Computed values

* SnCdK2 (Cmcm): the RPA on formation and cohesion (on r2SCAN's orbitals) (remark: from white Sn) formation energy by the RPA -0.26 eV per atom